{"formula": "O₆Si₂Zr", "sg": "C2", "xc": "SevenNet-l3i5+D3(BJ) (machine-learned potential)", "cell volume (18 atoms) [Å³]": 277.8, "volume per atom [Å³]": 15.43}
{"formula": "SmTl", "sg": "Pm-3m", "xc": "r2SCAN meta-GGA", "conventional cell volume (2 atoms) [Å³]": 56.64, "volume per atom [Å³]": 28.32}